DFT results

r2SCAN meta-GGA predicts that the Ca-Au compound CaAu₈ in I4/mmm, tetragonal has a Vzz at the Ca nucleus of -1.07 ×10²¹ V/m², a Ca-site field-gradient asymmetry parameter of 0.00, an unsigned quadrupole coupling constant (QCC) of Ca of 1.06 MHz and a highest-frequency Ca NQR line of 0.227 MHz.
r2SCAN+rVV10 predicts that TlPSe₂S in Immm, orthorhombic has a Vzz at the Tl nucleus of -1.49 ×10²¹ V/m², a Tl-site field-gradient asymmetry parameter of 0.09, a Vzz at the P nucleus of -3.93 ×10²¹ V/m², a P-site field-gradient asymmetry parameter of 0.56, a Vzz at the Se nucleus of 44.7 ×10²¹ V/m² and a Se-site field-gradient asymmetry parameter of 0.07.
r2SCAN meta-GGA gives the Sc-Cr-Co compound Sc₂CrCo₃ in P6₃/mmc, hexagonal a Vzz at the Sc nucleus of -0.73 ×10²¹ V/m², a Sc-site field-gradient asymmetry parameter of 0.00, an unsigned quadrupole coupling constant (QCC) of Sc of 3.88 MHz, a highest-frequency Sc NQR line of 0.832 MHz, a Vzz at the Cr nucleus of -5.26 ×10²¹ V/m² and a Cr-site field-gradient asymmetry parameter of 0.00.
r2SCAN meta-GGA predicts that LaScNi4 in F-43m has a Vzz at the La nucleus of 0.00 ×10²¹ V/m², a Vzz at the Sc nucleus of 0.00 ×10²¹ V/m², a Vzz at the Ni nucleus of -3.58 ×10²¹ V/m², a Ni-site field-gradient asymmetry parameter of 0.00, an unsigned quadrupole coupling constant (QCC) of Ni of 14.0 MHz and a highest-frequency Ni NQR line of 7.01 MHz.
r2SCAN meta-GGA gives LaPdZn2Ga in Imm2 a Vzz at the La nucleus of -1.97 ×10²¹ V/m², a La-site field-gradient asymmetry parameter of 0.98, an unsigned quadrupole coupling constant (QCC) of La of 9.80 MHz, a highest-frequency La NQR line of 1.88 MHz, a Vzz at the Pd nucleus of 10.9 ×10²¹ V/m² and a Pd-site field-gradient asymmetry parameter of 0.38.
r2SCAN meta-GGA predicts that the Pd-Au-In compound Pd₃Au₁₂In in P4/mmm, tetragonal has a Vzz at the In nucleus of -1.56 ×10²¹ V/m², an In-site field-gradient asymmetry parameter of 0.00, an unsigned quadrupole coupling constant (QCC) of In of 29.1 MHz and a highest-frequency In NQR line of 4.85 MHz.
r2SCAN meta-GGA predicts that the Sr-Ni-In compound Sr₃Ni₂In₃ in C2/m, monoclinic has a Vzz at the Ni nucleus of 2.89 ×10²¹ V/m², a Ni-site field-gradient asymmetry parameter of 0.17, an unsigned quadrupole coupling constant (QCC) of Ni of 11.3 MHz and a highest-frequency Ni NQR line of 5.69 MHz.
r2SCAN+rVV10 predicts that CsYMgS₃ (cesium yttrium magnesium sulfide) in Cmcm, orthorhombic has a Vzz at the Mg nucleus of -1.54 ×10²¹ V/m², a Mg-site field-gradient asymmetry parameter of 0.36, an unsigned quadrupole coupling constant (QCC) of Mg of 7.43 MHz and a highest-frequency Mg NQR line of 2.17 MHz.
r2SCAN+U+rVV10 gives CsPb₂TiCl₈ (cesium lead titanium chloride) in P-1, triclinic a Vzz at the Ti nucleus of 8.06 ×10²¹ V/m², a Ti-site field-gradient asymmetry parameter of 0.33, an unsigned quadrupole coupling constant (QCC) of Ti of 48.1 MHz and a highest-frequency Ti NQR line of 10.2 MHz.
r2SCAN meta-GGA gives Dy3Cu4Ge4 in Immm a Vzz at the Cu nucleus of -1.73 ×10²¹ V/m², a Cu-site field-gradient asymmetry parameter of 0.73, an unsigned quadrupole coupling constant (QCC) of Cu of 9.22 MHz and a highest-frequency Cu NQR line of 5.00 MHz.
r2SCAN meta-GGA gives ZrTiSe in P4/nmm a Vzz at the Zr nucleus of 1.43 ×10²¹ V/m², a Zr-site field-gradient asymmetry parameter of 0.00, an unsigned quadrupole coupling constant (QCC) of Zr of 6.08 MHz, a highest-frequency Zr NQR line of 1.82 MHz, a Vzz at the Ti nucleus of 1.20 ×10²¹ V/m² and a Ti-site field-gradient asymmetry parameter of 0.00.
r2SCAN meta-GGA gives RbZn₂P₃O₁₀ in C2/c, monoclinic a Vzz at the Rb nucleus of 2.85 ×10²¹ V/m², a Rb-site field-gradient asymmetry parameter of 0.74, an unsigned quadrupole coupling constant (QCC) of Rb of 9.21 MHz, a highest-frequency Rb NQR line of 5.00 MHz, a Vzz at the Zn nucleus of 3.47 ×10²¹ V/m² and a Zn-site field-gradient asymmetry parameter of 0.43.
r2SCAN meta-GGA predicts that La₃PdN (lanthanum palladium nitride) in Pnma, orthorhombic has a Vzz at the N nucleus of -0.33 ×10²¹ V/m², a N-site field-gradient asymmetry parameter of 0.43, an unsigned quadrupole coupling constant (QCC) of N of 0.161 MHz and a highest-frequency N NQR line of 0.138 MHz.
r2SCAN meta-GGA gives YbBO₂(OH) in P2₁/c, monoclinic a Vzz at the H nucleus of 2.22 ×10²¹ V/m², a H-site field-gradient asymmetry parameter of 0.14, an unsigned quadrupole coupling constant (QCC) of H of 0.153 MHz, a highest-frequency H NQR line of 0.120 MHz, a Vzz at the B nucleus of 2.53 ×10²¹ V/m² and a B-site field-gradient asymmetry parameter of 0.38.
r2SCAN meta-GGA gives the Mg-Rh-Pd-Ga compound Mg₃RhPd₂Ga₃ in P-62m, hexagonal a Vzz at the Mg nucleus of -0.63 ×10²¹ V/m², a Mg-site field-gradient asymmetry parameter of 0.41, an unsigned quadrupole coupling constant (QCC) of Mg of 3.05 MHz, a highest-frequency Mg NQR line of 0.889 MHz, a Vzz at the Rh nucleus of 4.61 ×10²¹ V/m² and a Rh-site field-gradient asymmetry parameter of 0.00.
r2SCAN meta-GGA gives the Sc-Zr-Pt compound Sc₂ZrPt in Cmcm, orthorhombic a Vzz at the Sc nucleus of -2.06 ×10²¹ V/m², a Sc-site field-gradient asymmetry parameter of 0.02, an unsigned quadrupole coupling constant (QCC) of Sc of 10.9 MHz, a highest-frequency Sc NQR line of 2.35 MHz, a Vzz at the Zr nucleus of 8.53 ×10²¹ V/m² and a Zr-site field-gradient asymmetry parameter of 0.97.
r2SCAN+U gives BaAgCuF₆ (barium silver copper fluoride) in C2, monoclinic a Vzz at the Cu nucleus of -22.1 ×10²¹ V/m², a Cu-site field-gradient asymmetry parameter of 0.07, an unsigned quadrupole coupling constant (QCC) of Cu of 117 MHz and a highest-frequency Cu NQR line of 58.7 MHz.
r2SCAN+rVV10 gives ordered CdTe₀.₂S₀.₈ in R3m, rhombohedral a Vzz at the Te nucleus of 17.7 ×10²¹ V/m² and a Te-site field-gradient asymmetry parameter of 0.00.
r2SCAN meta-GGA gives ordered SrIr₂In₀.₅Ga₁.₅ in P-4m2, tetragonal a Vzz at the Sr nucleus of 0.74 ×10²¹ V/m², a Sr-site field-gradient asymmetry parameter of 0.46, an unsigned quadrupole coupling constant (QCC) of Sr of 5.48 MHz, a highest-frequency Sr NQR line of 0.898 MHz, a Vzz at the In nucleus of -1.49 ×10²¹ V/m² and an In-site field-gradient asymmetry parameter of 0.00.
r2SCAN meta-GGA predicts that the Rh-Ta-In compound Rh₂TaIn in Pmmm, orthorhombic has a Vzz at the In nucleus of -7.05 ×10²¹ V/m², an In-site field-gradient asymmetry parameter of 0.72, an unsigned quadrupole coupling constant (QCC) of In of 132 MHz and a highest-frequency In NQR line of 21.0 MHz.
r2SCAN+rVV10 predicts that KTl₂CdCl₅ (potassium thallium cadmium chloride) in Immm, orthorhombic has a Vzz at the Cd nucleus of 0.83 ×10²¹ V/m² and a Cd-site field-gradient asymmetry parameter of 0.61.
r2SCAN+rVV10 gives AgHg2InSe4 in I-42m a Vzz at the Ag nucleus of 2.38 ×10²¹ V/m², an Ag-site field-gradient asymmetry parameter of 0.00, a Vzz at the In nucleus of 0.11 ×10²¹ V/m², an In-site field-gradient asymmetry parameter of 0.00, an unsigned quadrupole coupling constant (QCC) of In of 2.14 MHz and a highest-frequency In NQR line of 0.356 MHz.
r2SCAN+rVV10 gives TlNCl in Immm, orthorhombic a Vzz at the Tl nucleus of -6.21 ×10²¹ V/m², a Tl-site field-gradient asymmetry parameter of 0.42, a Vzz at the N nucleus of -11.4 ×10²¹ V/m², a N-site field-gradient asymmetry parameter of 0.04, an unsigned quadrupole coupling constant (QCC) of N of 5.65 MHz and a highest-frequency N NQR line of 4.28 MHz.
r2SCAN meta-GGA gives V3Zn in Cmmm a Vzz at the Zn nucleus of -5.25 ×10²¹ V/m², a Zn-site field-gradient asymmetry parameter of 0.62, an unsigned quadrupole coupling constant (QCC) of Zn of 15.5 MHz and a highest-frequency Zn NQR line of 4.37 MHz.
r2SCAN meta-GGA gives NaZnPO4 in I-4 a Vzz at the Na nucleus of 1.15 ×10²¹ V/m², a Na-site field-gradient asymmetry parameter of 0.00, an unsigned quadrupole coupling constant (QCC) of Na of 2.89 MHz, a highest-frequency Na NQR line of 1.45 MHz, a Vzz at the Zn nucleus of 2.45 ×10²¹ V/m² and a Zn-site field-gradient asymmetry parameter of 0.00.
r2SCAN meta-GGA predicts that Na₆OsO₆ (sodium osmium oxide) in R-3, rhombohedral has a Vzz at the Na nucleus of -2.01 ×10²¹ V/m², a Na-site field-gradient asymmetry parameter of 0.53, an unsigned quadrupole coupling constant (QCC) of Na of 5.06 MHz, a highest-frequency Na NQR line of 2.65 MHz, a Vzz at the O nucleus of 7.68 ×10²¹ V/m² and an O-site field-gradient asymmetry parameter of 0.22.
r2SCAN meta-GGA gives Na₂ErWO₄(PO₄) in Ibca, orthorhombic a Vzz at the Na nucleus of -1.63 ×10²¹ V/m², a Na-site field-gradient asymmetry parameter of 0.44, an unsigned quadrupole coupling constant (QCC) of Na of 4.10 MHz, a highest-frequency Na NQR line of 2.12 MHz, a Vzz at the W nucleus of -10.6 ×10²¹ V/m² and a W-site field-gradient asymmetry parameter of 0.86.
r2SCAN+rVV10 predicts that CsAgThSe3 in Cmcm has a Vzz at the Cs nucleus of 4.78 ×10²¹ V/m², a Cs-site field-gradient asymmetry parameter of 0.15, an unsigned quadrupole coupling constant (QCC) of Cs of 0.396 MHz, a highest-frequency Cs NQR line of 0.085 MHz, a Vzz at the Ag nucleus of -2.63 ×10²¹ V/m² and an Ag-site field-gradient asymmetry parameter of 0.35.
r2SCAN meta-GGA predicts that PaAgSbN in P4/nmm, tetragonal has a Vzz at the N nucleus of 0.25 ×10²¹ V/m², a N-site field-gradient asymmetry parameter of 0.00, an unsigned quadrupole coupling constant (QCC) of N of 0.121 MHz and a highest-frequency N NQR line of 0.091 MHz.
r2SCAN+rVV10 gives Rb₆ICl₅ in C2/m, monoclinic a Vzz at the I nucleus of -0.75 ×10²¹ V/m², an I-site field-gradient asymmetry parameter of 0.11, an unsigned quadrupole coupling constant (QCC) of I of 12.4 MHz and a highest-frequency I NQR line of 3.72 MHz.
r2SCAN meta-GGA predicts that CaSeF6 in R-3 has a Vzz at the Ca nucleus of -0.59 ×10²¹ V/m², a Ca-site field-gradient asymmetry parameter of 0.00, an unsigned quadrupole coupling constant (QCC) of Ca of 0.585 MHz, a highest-frequency Ca NQR line of 0.125 MHz, a Vzz at the Se nucleus of -0.49 ×10²¹ V/m² and a Se-site field-gradient asymmetry parameter of 0.00.
r2SCAN meta-GGA predicts that the Fe-Rh-Pd-Ga compound FeRh₄PdGa₂ in P4/mmm, tetragonal has a Vzz at the Fe nucleus of -1.11 ×10²¹ V/m², a Fe-site field-gradient asymmetry parameter of 0.00, a Vzz at the Rh nucleus of -3.53 ×10²¹ V/m², a Rh-site field-gradient asymmetry parameter of 0.61, a Vzz at the Pd nucleus of -4.22 ×10²¹ V/m² and a Pd-site field-gradient asymmetry parameter of 0.00.